Task: estimate the r2SCAN+rVV10, harmonic result for monoclinic CaZn₂Te₃ (Cc, monoclinic).
Answer: upper edge divided by lower edge of the lowest-frequency gap in the r2SCAN phonon spectrum (set to 1 without a gap) 1.11, r2SCAN-calculated energy of zero-point motion 22.6 meV per atom and r²SCAN-calculated S_vib at 298 K 261.6 J/(mol K)

Task: estimate the r2SCAN result for monoclinic BaGaAlO₄ (C2, monoclinic).
Answer: S_vib(50 K) 18.9 J/(mol K), S_vib(100 K) 51.1 J/(mol K), S_vib(200 K) 109.2 J/(mol K), S_vib(298 K) 156.1 J/(mol K), S_vib(600 K) 258.3 J/(mol K) and S_vib(1000 K) 342.3 J/(mol K)

Task: estimate the PBEsol+DMFT result for Ti3Ru2Ir (I4/mmm) (-1.2% biaxial strain in the (001) plane).
Answer: Sommerfeld coefficient 9.996 mJ/(mol K²)

Task: estimate the r2SCAN result for Ru2ZrGa (P4/mmm).
Answer: hull distance 2 meV per atom, energy of cohesion 5.88 eV atom⁻¹, DOS at the Fermi level 0.53 per eV per atom, γ_band 4.96 mJ/(mol K²) and density ρ 9.87 g/cc

Task: estimate the r2SCAN result for PdSi (P4/nmm).
Answer: hull distance 60 meV per atom, energy of cohesion 4.84 eV atom⁻¹, DOS at the Fermi level 0.23 per eV per atom, γ_band 1.08 mJ/(mol K²) and density ρ 7.86 g/cc
When PdSi (Pnma) is measured, the density is 7.69 g/cm³.

Q: What does r2SCAN give for rhombohedral Sr₃Pd₈Ag (R3m, rhombohedral)?
A: The hull distance is 25 meV per atom, the energy of cohesion is 3.94 eV atom⁻¹, the DOS at the Fermi level is 0.53 per eV per atom, the γ_band is 15.1 mJ/(mol K²) and the density ρ is 8.74 g/cc.

Q: What does r2SCAN give for tetragonal Sc₄PdCu₃ (P4/mmm, tetragonal)?
A: The hull distance is 3 meV per atom, the energy of cohesion is 4.41 eV atom⁻¹, the DOS at the Fermi level is 0.68 per eV per atom, the γ_band is 12.72 mJ/(mol K²) and the density ρ is 5.76 g/cc.

Q: What does r2SCAN give for orthorhombic Sc₂Co₂In (Cmmm, orthorhombic)?
A: The hull distance is 52 meV per atom, the energy of cohesion is 4.32 eV atom⁻¹, the DOS at the Fermi level is 0.41 per eV per atom, the γ_band is 4.85 mJ/(mol K²) and the density ρ is 6.08 g/cc.